Computed values

| crystal | symmetry | functional | remark | result |
|---|---|---|---|---|
| scandium monophosphide | P6_3/mmc, #194 | SCAN | - | volume of the unit cell 152.7 Å³; number of formula units Z 4 |
| Na2Pd4CdIn | P4/mmm | DFT-r2SCAN | - | volume of the unit cell 136.3 Å³; number of formula units Z 1 |
| simple cubic germanium | - | PET-OMat-S (machine-learned potential) | - | conventional cell volume 19.75 Å³; number of atoms in the cell 1 |
| sulfur(IV) oxide | Ima2, #46 | N12 | doubtful: it relaxed to a cell whose proportions differ from the given one's by over 8% | unit cell volume 701.3 Å³; number of atoms in the cell 24 |
| LaThFe4Ge3Si | Amm2, #38 | DFT-r2SCAN | - | volume of the conventional unit cell 354.0 Å³; number of atoms in the cell 20 |
| La8GeP3Te4 | R-3m, #166 | r2SCAN+rVV10 | - | cell volume (hexagonal axes, Z = 3) 1487 Å³ |
| Cs7Th6Cl31 | R-3, #148 | DFT-r2SCAN | - | volume of the conventional unit cell (hexagonal axes) 4031 Å³; number of atoms in the cell 132; volume per atom 30.54 Å³ |
| HfMoCN | P3m1 | SevenNet-l3i5 (machine-learned potential) | - | unit cell volume 44.38 Å³; number of formula units Z 1 |